Computed values

## In₄PtPdNa₂ (Amm2, orthorhombic)
r2SCAN meta-GGA results
energy above hull: 5 meV/atom
cohesive energy: 3.16 eV/atom
states at Fermi level: 0.37 per eV per atom
unenhanced Sommerfeld coefficient: 6.96 mJ/(mol K²)
density: 7.62 g/cm³
formation energy with spin-orbit coupling: -0.458 eV/atom

## GaZnAg₂Mg (P3m1, trigonal)
r2SCAN meta-GGA results
energy above hull: 69 meV/atom
cohesive energy: 2.40 eV/atom
states at Fermi level: 0.25 per eV per atom
unenhanced Sommerfeld coefficient: 2.90 mJ/(mol K²)
density: 6.80 g/cm³

## B11 AgTi (P4/nmm, tetragonal)
PBEsol+DMFT results
electronic heat capacity coefficient γ: 1.880 mJ/(mol K²)

## VB₃ (R3̄m, rhombohedral)
r2SCAN meta-GGA results
lowest optical phonon at the zone centre (negative if imaginary): 292.8 cm⁻¹
mean linear thermal expansion coefficient at 300 K: 5.511 10⁻⁶/K
mean Grüneisen parameter at 300 K: 1.122
heat capacity at constant pressure at 300 K: 61.28 J/(mol K)
entropy at 298.15 K: 41.56 J/(mol K)